CdCu2GeSe3S (Cm) / r2SCAN+rVV10 with independent particles and HSE06's gap / spread in the absorption edge across light polarizations 0.06 eV / electronic contribution to the relative permittivity at the independent-particle level 8.87 / maximum theoretical power conversion efficiency (PCE) of a solar absorber layer 500 nm thick 30.9 % / abs. coeff. (589 nm) 10.92 per μm